Formula, Symmetry, Theory, Result
monoclinic Si, "C2/m, No. 12", PET-OMAD-S (machine-learned potential), volume of the unit cell 333.2 Å³; number of atoms in the cell 16
orthorhombic AgAu2In2, "Pmmn, No. 59", r²SCAN, unit cell volume 211.6 Å³; number of atoms in the cell 10; volume per atom 21.16 Å³
tetragonal NTiV2, "P4/nmm, No. 129", PET-OMat-S (machine-learned potential), unit-cell volume 94.48 Å³; number of formula units Z 2; volume per atom 11.81 Å³
InGaN2, R-3m, LAK, volume of the unit cell (hexagonal axes) 135.2 Å³; number of formula units Z 3
hexagonal In3Si2Y, "P6/mmm, No. 191", PET-OMat-S (machine-learned potential), unit-cell volume (6 atoms) 145.0 Å³; volume per atom 24.17 Å³
hexagonal Ag5Al4, "P63/mcm, No. 193", r²SCAN, cell volume V 297.2 Å³; number of atoms in the cell 18
rhombohedral AlAsGaP, "R3m, No. 160", SCAN+rVV10, unit cell volume (hexagonal axes) 257.0 Å³; number of formula units Z 3
Ni6AsP, Amm2, r²SCAN, cell volume V 177.1 Å³; number of formula units Z 2; volume per atom 11.07 Å³
SnGe4C, I-4m2, PET-OMAD-S (machine-learned potential), unit cell volume 243.7 Å³; number of atoms in the cell 12; volume per atom 20.31 Å³
rhombohedral Ba3Dy4O9, "R32, No. 155", r²SCAN, "cell volume V (hexagonal axes, 48 atoms) 817.4 Å³"
monoclinic O14S2Si4SnZr3, "Pm, No. 6", LDA, unit cell volume (Z = 1) 290.3 Å³
monoclinic S5TeW2Zr, "Cm, No. 8", rev-vdW-DF2, unit cell volume (Z = 2) 375.3 Å³; volume per atom 20.85 Å³
monoclinic HgSe4Zn3, "Cm, No. 8", Stillinger-Weber (force field), volume of the conventional unit cell 384.0 Å³; number of atoms in the cell 16; volume per atom 24.00 Å³
MnFePtCo5, Pmmm, SevenNet-0 (machine-learned potential), unit cell volume 92.75 Å³; number of formula units Z 1
orthorhombic MoW, "Ama2, No. 40", EAM (force field), volume of the unit cell 264.7 Å³; number of atoms in the cell 16; volume per atom 16.55 Å³
trigonal CuS2Y, "P3m1, No. 156", HSE, unit cell volume (Z = 1) 81.94 Å³; volume per atom 20.48 Å³
orthorhombic AlGaIn2Sb4, "Pmm2, No. 25", RPBE, volume of the conventional unit cell 273.1 Å³; number of formula units Z 1; volume per atom 34.13 Å³
orthorhombic Fe2Ni5Pt, "Cmmm, No. 65", GGA-PBEsol, cell volume (Z = 2) 180.7 Å³
orthorhombic HfNiSi, "Pnma, No. 62", r²SCAN, unit-cell volume 173.0 Å³; number of formula units Z 4
orthorhombic Ga3SSe2, "Immm, No. 71", GGA-PBEsol, cell volume V 230.6 Å³; number of formula units Z 2; volume per atom 19.21 Å³
orthorhombic AsP2Y3, "Immm, No. 71", GGA-PBEsol, unit cell volume 270.8 Å³; number of formula units Z 2
Bi2S2BrCl, Pmm2, rev-vdW-DF2, unit cell volume 179.7 Å³; number of formula units Z 1; volume per atom 29.94 Å³
orthorhombic AsCa4NTe, "Cmcm, No. 63", r²SCAN+rVV10, unit cell volume (Z = 4) 681.5 Å³
hexagonal HfLiNO, "P-6m2, No. 187", r²SCAN, unit cell volume (4 atoms) 47.07 Å³
orthorhombic Al3Ru6TaZr2, "Cmmm, No. 65", r²SCAN+SOC, volume of the conventional unit cell 361.7 Å³; number of formula units Z 2; volume per atom 15.07 Å³
monoclinic H2K2Te, "C2/c, No. 15", GGA-PBEsol, conventional cell volume 529.9 Å³; number of formula units Z 4
triclinic FeMnO6Ti2, "P1, No. 1", r²SCAN+U, unit-cell volume (Z = 1) 107.7 Å³; volume per atom 10.77 Å³
InAl2P3, Cc, r²SCAN+rVV10, unit cell volume (24 atoms) 526.8 Å³
ReFeP, P-62m, r²SCAN, cell volume V (Z = 3) 105.9 Å³
monoclinic AlAs2Ga, "C2/m, No. 12", SG4, conventional cell volume 370.5 Å³; number of formula units Z 4; volume per atom 23.16 Å³
ZnCd3Zr4Bi4, I4mm, r²SCAN, unit cell volume 592.4 Å³; number of formula units Z 2
Cs3Rb3BaI8, R-3m, r²SCAN+rVV10, volume of the conventional unit cell (hexagonal axes) 2500 Å³; number of formula units Z 3